Compound & Symmetry & Case & Theory & Result & experimental value \\
\hline
6H-CaAlSi & - & - & r²SCAN & square root of the c-axis mean-square displacement (MSD) of Ca at 298 K 0.095 Å; 298 K rms displacement ⟨u_⊥c²⟩^(1/2) of calcium atoms 0.105 Å; square root of the c-axis mean-square displacement (MSD) of Al at 298 K 0.200 Å; 298 K rms displacement ⟨u_⊥c²⟩^(1/2) of aluminum atoms 0.079 Å; square root of the c-axis mean-square displacement (MSD) of Si at 298 K 0.130 Å; 298 K rms displacement ⟨u_⊥c²⟩^(1/2) of silicon atoms 0.078 Å & - \\
Ta3In & Pm-3n & neutral Ta-on-In antisite, 32-atom cell & rev-vdW-DF2 & N(E) within ~0.4 eV of EF 1.095 states/eV per atom & - \\
SnPb2O4 & P1 & biaxially strained by +4.5% in the (001) plane, cell otherwise fixed & r2SCAN+rVV10 & average nearest-neighbor distance 2.118 Å; min. Pb–1NN distance 2.135 Å; longest Pb–neighbour distance in the first coordination sphere 2.276 Å & - \\
Cr2Rh3 & I4/mmm & neutral Cr-on-Rh antisite (next to 4 Cr and 8 Rh), 25-atom cell & PBEsol & N(E) within ~0.4 eV of EF 1.118 states/eV per atom; spin polarization around the Fermi energy 0.65 %; total spin magnetic moment of the cell 1.761 μ_B; largest local spin magnetic moment μ_spin 1.498 μ_B & - \\
YCu3Al2 & P6/mmm & neutral yttrium self-interstitial, periodic cell with 54 atoms & PBEsol & N(E) within ~0.4 eV of EF 0.473 states/eV per atom & - \\
Sc3Si5 contact on BeTe (001) & - & - & r²SCAN & interface energy 0.17 J/m^2 & - \\
wurtzite indium monophosphide & P63mc & magnesium substitutional on indium & DD-RSH-CAM & transition level ε(0/-1) measured from the VBM 0.06 eV; transition level ε(0/-1) measured down from the CBM 1.48 eV & InP (F-43m): defect level above the valence band 41 meV (for Mg, shallow acceptor, cation site), defect level above the valence band 41 meV (for Mg, acceptor) \\
Hf3Si2 & P4/mbm & +1% biaxial strain in the (001) plane, other dimensions held & HSE12s+SOC & N(E) within ~0.2 eV of EF 0.526 states/eV per atom & - \\
CoPt5 & Cmmm & - & r2SCAN with spin–orbit coupling & spin magnetization μ₀M 0.50 T & - \\
Rb7TlGe7SiTe12 & P1 & - & r2SCAN+rVV10 & net magnetization 0.0 μB per atom & - \\
ZnMnSiO4 & Cmcm & - & r2SCAN+U & distance to the convex hull 28 meV atom⁻¹; mass per unit volume 4.60 g/cm^3 & - \\
LaAu3In4 & P4/mmm & (001) slab, terminated by a half-occupied layer of Au over 2 In & r²SCAN & vacuum work function 4.6 eV & - \\